Calculated properties

compound & space group & theory & result \\
\hline
In1 Ni2 Sc2 & P4/mbm & DFT (r2SCAN) & unit-cell volume 168.9 Å³; number of atoms in the cell 10 \\
Al1 As1 B3 P3 & Amm2 & GFN1-xTB (tight binding) & volume of the unit cell (Z = 2) 233.8 Å³ \\
Cs1 I3 & Pnma & DFT (r2SCAN) & volume of the conventional unit cell 799.9 Å³; number of atoms in the cell 16 \\
Au1 In1 Sn1 & F-43m & MACE-MPA-0 (machine-learned potential) & volume of the unit cell (12 atoms) 305.8 Å³ \\
Ge1 S4 Si1 & I-4 & DFT (r2SCAN) & conventional cell volume 279.5 Å³; number of formula units Z 2 \\
ilmenite-type MgGeO3 & - & DFT (r2SCAN) & cell volume (hexagonal axes, 30 atoms) 291.0 Å³; volume per atom 9.700 Å³ \\
Mg23 Re1 Te32 Zn8 & P-42m & r2SCAN+rVV10 & unit cell volume (64 atoms) 2047 Å³ \\
B8 Hg9 Pr4 Rh12 Ru3 & Cmmm & DFT (r2SCAN) & volume of the unit cell 1176 Å³; number of formula units Z 2 \\